First-principles data

When Al<sub>2</sub>Ti<sub>2</sub>Mg (#127) is calculated with r²SCAN, the energy above hull (E<sub>hull</sub>) is 158 meV/atom, the cohesive energy per atom is 3.85 eV/atom, the N(E<sub>F</sub>) is 0.86 per eV per atom, the unrenormalized Sommerfeld coefficient γ<sub>0</sub> is 10.10 mJ/(mol K²) and the calculated density is 3.28 g/cm3.

When GaAgTi<sub>2</sub> (#123) is calculated with r²SCAN, the energy above hull (E<sub>hull</sub>) is 103 meV/atom, the cohesive energy per atom is 4.01 eV/atom, the N(E<sub>F</sub>) is 0.66 per eV per atom, the unrenormalized Sommerfeld coefficient γ<sub>0</sub> is 6.24 mJ/(mol K²) and the calculated density is 6.97 g/cm3.

We ran r2SCAN+rVV10 on SnScBa<sub>2</sub>Te<sub>5</sub> (#36) and found that its energy above hull (E<sub>hull</sub>) is 54 meV/atom, its cohesive energy per atom is 4.11 eV/atom, its N(E<sub>F</sub>) is 0.29 per eV per atom, its unrenormalized Sommerfeld coefficient γ<sub>0</sub> is 6.03 mJ/(mol K²), its calculated density is 5.63 g/cm3 and its SOC-corrected formation energy is -1.366 eV/atom.

We ran r2SCAN+rVV10 on TaTeS (#11) and found that its energy above hull (E<sub>hull</sub>) is 59 meV/atom, its cohesive energy per atom is 5.43 eV/atom, its N(E<sub>F</sub>) is 0.41 per eV per atom, its unrenormalized Sommerfeld coefficient γ<sub>0</sub> is 2.91 mJ/(mol K²), its calculated density is 8.08 g/cm3 and its SOC-corrected formation energy is -0.792 eV/atom.

When Ni2Te3 (R-3m) is calculated with r2SCAN+rVV10, the energy above hull (E<sub>hull</sub>) is 31 meV/atom, the cohesive energy per atom is 3.67 eV/atom, the N(E<sub>F</sub>) is 0.53 per eV per atom, the unrenormalized Sommerfeld coefficient γ<sub>0</sub> is 6.20 mJ/(mol K²), the calculated density is 7.76 g/cm3 and the SOC-corrected formation energy is -0.200 eV/atom. When NiTe1.5 (alloy) is measured, the density is 7.87 g/cm³ (powder, X-ray density).

We ran r²SCAN on AlCuAsO (#129) and found that its energy above hull (E<sub>hull</sub>) is 416 meV/atom, its cohesive energy per atom is 4.37 eV/atom, its N(E<sub>F</sub>) is 0.18 per eV per atom, its unrenormalized Sommerfeld coefficient γ<sub>0</sub> is 1.72 mJ/(mol K²) and its calculated density is 5.57 g/cm3.

We ran r2SCAN+rVV10 on SnSb<sub>3</sub>Te<sub>6</sub> (#8) and found that its energy above hull (E<sub>hull</sub>) is 3 meV/atom, its cohesive energy per atom is 2.84 eV/atom, its N(E<sub>F</sub>) is 0.31 per eV per atom, its unrenormalized Sommerfeld coefficient γ<sub>0</sub> is 7.3 mJ/(mol K²), its calculated density is 6.39 g/cm3 and its SOC-corrected formation energy is -0.147 eV/atom.

We ran r²SCAN on Ta<sub>3</sub>GeN (#63) and found that its energy above hull (E<sub>hull</sub>) is 90 meV/atom, its cohesive energy per atom is 7.21 eV/atom, its N(E<sub>F</sub>) is 0.35 per eV per atom, its unrenormalized Sommerfeld coefficient γ<sub>0</sub> is 4.20 mJ/(mol K²), its calculated density is 14.66 g/cm3 and its SOC-corrected formation energy is -0.703 eV/atom.

We ran r²SCAN on IrRh<sub>2</sub>MnS<sub>8</sub> (#10) and found that its energy above hull (E<sub>hull</sub>) is 128 meV/atom, its cohesive energy per atom is 4.23 eV/atom, its N(E<sub>F</sub>) is 0.51 per eV per atom, its unrenormalized Sommerfeld coefficient γ<sub>0</sub> is 14.3 mJ/(mol K²), its calculated density is 6.26 g/cm3 and its SOC-corrected formation energy is -0.487 eV/atom.

We ran r²SCAN on Rh<sub>3</sub>CoSb<sub>4</sub> (#6) and found that its energy above hull (E<sub>hull</sub>) is 67 meV/atom, its cohesive energy per atom is 4.29 eV/atom, its N(E<sub>F</sub>) is 0.39 per eV per atom, its unrenormalized Sommerfeld coefficient γ<sub>0</sub> is 7.36 mJ/(mol K²), its calculated density is 9.53 g/cm3 and its SOC-corrected formation energy is -0.377 eV/atom.

We ran r2SCAN+rVV10 on La<sub>2</sub>SeCl<sub>2</sub> (#166) and found that its energy above hull (E<sub>hull</sub>) is 35 meV/atom, its cohesive energy per atom is 5.17 eV/atom, its N(E<sub>F</sub>) is 0.44 per eV per atom, its unrenormalized Sommerfeld coefficient γ<sub>0</sub> is 5.20 mJ/(mol K²) and its calculated density is 4.89 g/cm3.

We ran r²SCAN on AuAg<sub>8</sub>Ca<sub>3</sub> (#160) and found that its energy above hull (E<sub>hull</sub>) is 70 meV/atom, its cohesive energy per atom is 2.96 eV/atom, its N(E<sub>F</sub>) is 0.39 per eV per atom, its unrenormalized Sommerfeld coefficient γ<sub>0</sub> is 11.2 mJ/(mol K²), its calculated density is 7.83 g/cm3 and its SOC-corrected formation energy is -0.238 eV/atom.

When OsTaZr (#74) is calculated with r²SCAN, the energy above hull (E<sub>hull</sub>) is 12 meV/atom, the cohesive energy per atom is 7.71 eV/atom, the N(E<sub>F</sub>) is 0.73 per eV per atom, the unrenormalized Sommerfeld coefficient γ<sub>0</sub> is 5.19 mJ/(mol K²), the calculated density is 13.9 g/cm3 and the SOC-corrected formation energy is -0.470 eV/atom.

When Rh<sub>2</sub>Y<sub>3</sub>Si<sub>2</sub> (#57) is calculated with r²SCAN, the energy above hull (E<sub>hull</sub>) is 0.0 meV/atom, the cohesive energy per atom is 5.67 eV/atom, the N(E<sub>F</sub>) is 0.49 per eV per atom, the unrenormalized Sommerfeld coefficient γ<sub>0</sub> is 8.05 mJ/(mol K²) and the calculated density is 6.18 g/cm3.

When FeMn<sub>2</sub>TaC (#123) is calculated with r²SCAN, the energy above hull (E<sub>hull</sub>) is 287 meV/atom, the cohesive energy per atom is 5.33 eV/atom, the N(E<sub>F</sub>) is 0.33 per eV per atom, the unrenormalized Sommerfeld coefficient γ<sub>0</sub> is 3.95 mJ/(mol K²), the calculated density is 10.63 g/cm3 and the SOC-corrected formation energy is 0.010 eV/atom.

We ran r²SCAN on MgNaFr<sub>2</sub>F<sub>6</sub> (#225) and found that its energy above hull (E<sub>hull</sub>) is 36 meV/atom, its N(E<sub>F</sub>) is 1.04 per eV per atom, its unrenormalized Sommerfeld coefficient γ<sub>0</sub> is 24.4 mJ/(mol K²), its calculated density is 6.02 g/cm3 and its SOC-corrected formation energy is -2.919 eV/atom.

We ran r²SCAN on Zn<sub>5</sub>Pt<sub>2</sub>Sc<sub>4</sub> (#10) and found that its energy above hull (E<sub>hull</sub>) is 120 meV/atom, its cohesive energy per atom is 3.79 eV/atom, its N(E<sub>F</sub>) is 0.54 per eV per atom, its unrenormalized Sommerfeld coefficient γ<sub>0</sub> is 14.1 mJ/(mol K²), its calculated density is 7.46 g/cm3 and its SOC-corrected formation energy is -0.619 eV/atom.

We ran r2SCAN+rVV10 on Ir2Se2BrCl (Pmm2) and found that its energy above hull (E<sub>hull</sub>) is 54 meV/atom, its cohesive energy per atom is 4.32 eV/atom, its N(E<sub>F</sub>) is 0.02 per eV per atom, its unrenormalized Sommerfeld coefficient γ<sub>0</sub> is 0.30 mJ/(mol K²), its calculated density is 8.22 g/cm3 and its SOC-corrected formation energy is -0.417 eV/atom.

When PtMg<sub>2</sub>LaSi (#107) is calculated with r²SCAN, the energy above hull (E<sub>hull</sub>) is 21 meV/atom, the cohesive energy per atom is 4.34 eV/atom, the N(E<sub>F</sub>) is 0.36 per eV per atom, the unrenormalized Sommerfeld coefficient γ<sub>0</sub> is 4.25 mJ/(mol K²), the calculated density is 6.33 g/cm3 and the SOC-corrected formation energy is -0.787 eV/atom.

We ran r²SCAN on Ir<sub>3</sub>RhEu<sub>2</sub> (#166) and found that its energy above hull (E<sub>hull</sub>) is 0.0 meV/atom, its cohesive energy per atom is 5.77 eV/atom, its N(E<sub>F</sub>) is 1.48 per eV per atom, its unrenormalized Sommerfeld coefficient γ<sub>0</sub> is 20.88 mJ/(mol K²), its calculated density is 14.83 g/cm3 and its SOC-corrected formation energy is -0.592 eV/atom.

When ordered HfIn<sub>0.8</sub>Al<sub>0.2</sub> (#123) is calculated with r²SCAN, the energy above hull (E<sub>hull</sub>) is 14 meV/atom, the cohesive energy per atom is 4.79 eV/atom, the N(E<sub>F</sub>) is 0.56 per eV per atom, the unrenormalized Sommerfeld coefficient γ<sub>0</sub> is 2.64 mJ/(mol K²), the calculated density is 11.01 g/cm3 and the SOC-corrected formation energy is -0.288 eV/atom.

We ran r²SCAN on AuPt<sub>2</sub>RhMg<sub>4</sub> (#166) and found that its energy above hull (E<sub>hull</sub>) is 32 meV/atom, its cohesive energy per atom is 4.10 eV/atom, its N(E<sub>F</sub>) is 0.46 per eV per atom, its unrenormalized Sommerfeld coefficient γ<sub>0</sub> is 8.64 mJ/(mol K²), its calculated density is 10.44 g/cm3 and its SOC-corrected formation energy is -0.702 eV/atom.

We ran r²SCAN on LaPd4S2 (P42/mnm) and found that its energy above hull (E<sub>hull</sub>) is 130 meV/atom, its cohesive energy per atom is 4.60 eV/atom, its N(E<sub>F</sub>) is 0.46 per eV per atom, its unrenormalized Sommerfeld coefficient γ<sub>0</sub> is 7.49 mJ/(mol K²) and its calculated density is 8.73 g/cm3.

When Ru<sub>5</sub>Sc<sub>2</sub>Si<sub>3</sub> (#127) is calculated with r²SCAN, the energy above hull (E<sub>hull</sub>) is 0.0 meV/atom, the cohesive energy per atom is 6.14 eV/atom, the N(E<sub>F</sub>) is 0.47 per eV per atom, the unrenormalized Sommerfeld coefficient γ<sub>0</sub> is 11.0 mJ/(mol K²) and the calculated density is 7.80 g/cm3.